{"compound": "trigonal Ti2SSeTe2", "space_group": "No. 156", "system": "-2.4% equibiaxial strain in (0001)", "method": "rVV10", "softest optical mode frequency at q = 0 (negative if unstable) [cm^-1]": 22.77}
{"compound": "hexagonal YPdGa", "space_group": "No. 189", "method": "r2SCAN", "real part of the dielectric constant at a wavelength of 633 nm": -1.1, "imaginary part of the relative permittivity at 633 nm": 15}